GFN1-xTB (tight binding) run on Al1 Ga4 In1 P6 in No. 156 finished: cell volume V (12 atoms) = 272.6 Å³
DFT (PBEsol) run on Ge1 Sc2 Si1 in No. 38 finished: cell volume V = 144.9 Å³, number of formula units Z = 2
DFT (PBEsol) run on Ag3InGa2C3 in P-62m finished: cell volume V (9 atoms) = 142.1 Å³
DFT (PBEsol) run on Hg1 S2 Sn1 in No. 164 finished: cell volume V (4 atoms) = 100.6 Å³, volume per atom = 25.15 Å³
EAM (force field) run on Al2 Ni5 Pt1 in No. 139 finished: cell volume V = 198.8 Å³, number of atoms in the cell = 16
MACE-MPA-0 (machine-learned potential) run on C1 N1 Ti3 V1 in No. 38 finished: cell volume V (12 atoms) = 146.3 Å³
r²SCAN+rVV10 run on As2 Ba2 Se5 in No. 4 finished: cell volume V = 1049 Å³, number of formula units Z = 4
r2SCAN meta-GGA run on scheelite-type BaWO4 finished: cell volume V = 404.2 Å³, number of formula units Z = 4, volume per atom = 16.84 Å³
r²SCAN+rVV10 run on Cd3 F8 In2 in No. 12 finished: cell volume V (26 atoms) = 492.2 Å³
r²SCAN+SOC run on B4 V1 Zr1 in No. 191 finished: cell volume V (6 atoms) = 53.93 Å³
GAM run on NaCl-type BaSe finished: cell volume V (Z = 4) = 308.7 Å³, volume per atom = 38.59 Å³
r²SCAN+rVV10 run on Rb6Sn5I6F10 in C2/m finished: cell volume V (Z = 2) = 1531 Å³
r²SCAN0 run on Cs2GeO3 in Cmcm finished: cell volume V = 528.0 Å³, number of atoms in the cell = 24
DFT (PBE) run on Cl1 Cr2 P1 in No. 115 finished: cell volume V (4 atoms) = 86.21 Å³
r2SCAN meta-GGA run on Ir2 S4 Sr1 in No. 12 finished: cell volume V = 291.8 Å³, number of formula units Z = 2
DFT-LDA run on Nb2 Pt1 S4 Se2 in No. 156 finished: cell volume V = 169.9 Å³, number of formula units Z = 1